Computed values

At the r2SCAN level, ZnCu2SiSe2S2 [C2, monoclinic] shows a lightest principal electron mass of 0.19 m_e, a heaviest principal electron mass of 0.23 m_e, an electron DOS mass of 0.19 m_e, a splitting between the lowest and next conduction bands at the conduction band minimum of 0.81 eV, a minimum energy separation to the next conduction band for states near the CBM of 0.73 eV and an abs(Ec↑ − Ec↓) of 0.00 eV.